Computed values

| Compound | Symmetry | Case | Method | Median phonon MFP for thermal transport [nm] | Median velocity of the phonons responsible for heat conduction [km s⁻¹] | Median phonon lifetime (heat-carrying modes) [ps] |
|---|---|---|---|---|---|---|
| cubic Zn3BeSe4 | P-43m | at 600 kelvin | r2SCAN meta-GGA | 55 | 2.2 | 21 |
| monoclinic ordered CuIn0.5Ga0.5TeSe | C2 | at 300 kelvin | r2SCAN+rVV10 | 120 | 2.0 | 54 |
| cubic ordered In0.125Ga0.875Sb | F-43m | at 300 kelvin | r2SCAN+rVV10 | 320 | 2.2 | 160 |
| chalcopyrite ZnSnAs2 | I-42d | at 300 kelvin | r2SCAN+rVV10 | 240 | 2.3 | 99 |
| Bi2Fe4O9 | Pbam | at 600 K | r2SCAN+U | 27 | 2.2 | 9.0 |
| Ba3MnRu2O9 | P-3m1 | at 600 K | r2SCAN+U | 12 | 3.0 | 3.7 |
| suzukiite (BaVSi2O7) | - | at 600 kelvin | r2SCAN+U | 14 | 3.2 | 4.9 |
| orthorhombic Y3GaS6 | Cmc21 | at 300 kelvin | r2SCAN meta-GGA | 52 | 2.8 | 16 |
| orthorhombic Sr2Ga2S5 | Pbca | at 600 kelvin | r2SCAN meta-GGA | 17 | 2.4 | 6.5 |
| Gd3ZnAlS7 | P63 | at 300 K | r2SCAN meta-GGA | 26 | 2.0 | 12 |
| FeIn2TeO8 | Cmmm | at 600 K | r2SCAN+U | 10 | 3.5 | 2.7 |
| β-Ga2Se3 | - | at 600 kelvin | r2SCAN meta-GGA | 40 | 2.0 | 18 |